- Rb2HfO3 (space group Cmcm), (311) surface: r2SCAN meta-GGA (remark: perhaps lowered by a distortion) surface energy σ 0.5 J m⁻²
- Ba(PF6)2 (space group P-4m2): r2SCAN+rVV10 mh* (ab plane) 15 m₀, hole effective mass along [001] 10 m₀
- (100) Ni2Ge surface (space group Pnma): r2SCAN meta-GGA r2SCAN molecular adsorption energy of CO2 -0.34 eV
- β-Si3N4 (space group P63/m), Ge on Si's site next to a vacancy of N: HSE06 hybrid DFT binding energy Eb for (Ge_{Si}-Va_{N})³⁺ formed from Ge_{Si}⁰ + Va_{N}³⁺ (isolated defects minus complex) 0.24 eV, binding energy Eb for (Ge_{Si}-Va_{N})⁺ formed from Ge_{Si}⁰ + Va_{N}⁺ (isolated defects minus complex) 1.03 eV, binding energy Eb for (Ge_{Si}-Va_{N})⁰ formed from Ge_{Si}⁰ + Va_{N}⁰ (isolated defects minus complex) 1.17 eV, binding energy Eb for (Ge_{Si}-Va_{N})⁻ formed from Ge_{Si}⁰ + Va_{N}⁻ (isolated defects minus complex) 1.21 eV, binding energy Eb for (Ge_{Si}-Va_{N})²⁻ formed from Ge_{Si}⁰ + Va_{N}²⁻ (isolated defects minus complex) 1.52 eV, binding energy Eb for (Ge_{Si}-Va_{N})³⁻ formed from Ge_{Si}²⁻ + Va_{N}⁻ (isolated defects minus complex) 1.18 eV
- SrRuO4 (space group I4_1/a): PBEsol+U static dielectric constant κ 25
- NdNi2Sb2 (space group I4/mmm): r2SCAN meta-GGA CIELAB lightness L* 75, color coordinate a* 1, yellowness (b*) 7, chroma (C*ab) 8
- Mg2LuSbO6 (space group R3), on the lattice of Mg2ScSbO6: LAK theoretical direct band gap 4.658 eV
- MgZn3 (space group R-3m): r2SCAN meta-GGA G-modulus 36.5 GPa, E 94.7 GPa, Poisson's ratio 0.30, density ρ 5.75 g/cm³, modulus of hydrostatic compression 77.8 GPa, A^U 0.61
- Ba3Al2SnSi (space group Imm2), 119Sn Mössbauer parameters: r2SCAN meta-GGA Sn Mössbauer isomer shift with respect to CaSnO3 or SnO2 1.86 mm/s, quadrupolar splitting for Sn 0.33 mm/s, principal EFG component Vzz at the Sn site -3.76 ×10²¹ V/m², Sn quadrupolar asymmetry parameter ηQ 0.56
- NbPt5Al (space group P4/mmm): r2SCAN meta-GGA interband ε2 averaged over 800–2500 nm 23
- GeS2 (space group P-42c): HSE06 hybrid DFT net magnetization 0.0 μB per atom
- Pt3Bi4Te2 (space group P31m): r2SCAN+rVV10 electron occupation of the 5s subshell per tellurium atom 1.9, normalized first moment of the occupied Te 5s projected density of states about EF -11.71 eV, electron occupation of the 5p subshell per tellurium atom 4.2, normalized first moment of the occupied Te 5p projected density of states about EF -3.50 eV
- Bi5Fe2O12 (space group C2/m): r2SCAN+U volume 14 Å^3/atom
- Ti3SiN2 (space group P6_3/mmc): r2SCAN meta-GGA heat of formation -1.5 eV/atom
- CrGeOS (space group R3m): r2SCAN+rVV10 average Cr Bader charge 1.41 e, average Ge Bader charge 0.58 e, average O Bader charge -1.29 e, average S Bader charge -0.71 e
- Rb3AuSi4 (space group Pmmn): r2SCAN meta-GGA energy separation between the two highest valence bands 0.00 eV